Calculated properties

According to r2SCAN+D4 with the gap of HSE06, with independent particles, Au2Li4Te3 (P-3m1) has a film extinction coefficient at 248 nm of 1.42 and a refractive index n of the film at 248 nm of 2.90.